Calculated properties

MgCoPtIn [P4/mmm]; PBEsol+DMFT; electronic heat capacity coefficient 6.448 mJ/(mol K²)
V2MoCrN4 [P-6m2]; PBEsol+DMFT; electronic heat capacity coefficient 12.424 mJ/(mol K²)
ordered Hf0.5Zr0.5RuSb [P-4m2]; PBEsol+DMFT; electronic heat capacity coefficient 9.774 mJ/(mol K²)
WNi3In2 [P4/mmm]; PBEsol+DMFT; electronic heat capacity coefficient 11.640 mJ/(mol K²)
VFe2Ni [R-3m], on the lattice of MnFe2Ni; PBEsol+DMFT; electronic heat capacity coefficient 83.80 mJ/(mol K²)
WNi3 [P63/mmc], (0001) surface, 4.2 Å film; PBEsol+DMFT; electronic heat capacity coefficient 8.400 mJ/(mol K²)
Ni5Te8 [C2/m]; PBEsol+DMFT; electronic heat capacity coefficient 20.79 mJ/(mol K²)
Ni2AgIn3 [Cmmm]; PBEsol+DMFT; electronic heat capacity coefficient 8.220 mJ/(mol K²)